First-principles data

Compound; Space group; System; Theory; Mass enhancement m*/m from DFT+DMFT; Electronic specific heat coefficient γ per formula unit from dynamical mean-field theory [mJ/(mol K²)]; Largest long-lived local moment of the paramagnet along a single axis from dynamical mean-field theory [μ_B]; Maximum root-mean-square z component of the instantaneous local moment in DMFT [μ_B]
KCo2Te2; Cmmm; double counting: fixed, kelvin: 600; PBEsol+DMFT at 600 K with a fixed double counting, paramagnetic; 3.20; 76.3; 1.30; 1.78